r2SCAN run on RbGd(NH2)4 (C2/c, #15) finished: total magnetic moment per atom = 0.00 μ_B/atom